First-principles data

rhombohedral MnFeTi(PO4)3 [R3c] / r2SCAN+U / Pugh's ratio B/G 2.33 / speed of longitudinal sound waves 8.21 km s⁻¹ / transverse elastic wave velocity v_t 4.29 km s⁻¹ / average sound speed v_avg 4.80 km s⁻¹ / Debye temp. 618 K / minimum lattice thermal conductivity κ_min 1.7 W/m·K
monoclinic Sc6PdIn3 [P2_1/m] / r2SCAN / calculated band-gap energy 0.00 eV
tetragonal La3Zn2Al [P4/mmm] / SevenNet-l3i5 (machine-learned potential) / Voigt–Reuss–Hill shear modulus 16.03 GPa / aggregate Young's modulus Y (VRH) 43.20 GPa / elastic modulus C11 54.26 GPa / elastic modulus C12 42.76 GPa / elastic modulus C13 43.33 GPa / elastic modulus C33 57.18 GPa
SrBiCuS3 [Cmcm] / HSE06 (remark: doubtful: the k-points may have missed a band edge, or a crossing of bands) / calculated band-gap energy 2.46 eV
monoclinic SrW2O6 [C2/m] / PBEsol / atomic volume 13.9 A^3/atom
monoclinic Fe2OsBr8 [C2/m] / r2SCAN+U+rVV10 shifted to the HSE06 gap / calculated energy difference ΔE (absorption onset minus band gap) 0.25 eV / energy at which direct absorption first reaches 10 per micrometre 1.52 eV / α_dir(589 nm) 4.6 per μm / ideal solar cell efficiency for a 0.5 μm thick absorber with direct absorption only 23.8 %
Be3Zn2S3Se2 [R3m] / PBEsol / static relative permittivity 8.7
GaMoO4F [P4/nmm] / r2SCAN / ab-plane hole mass 2.4 mₑ / hole eff. mass (c direction) 2.5 mₑ